r²SCAN + SOC gives holes in Ca2HfSnO6 (#14) a Seebeck coefficient at 300 K (doping 1e+18 per cm³) of 778 μV/K, a Seebeck coefficient at 300 K (doping 1e+19 per cm³) of 580 μV/K, a Seebeck coefficient at 300 K (doping 1e+20 per cm³) of 382 μV/K and a Seebeck coefficient at 300 K (doping 1e+21 per cm³) of 193 μV/K.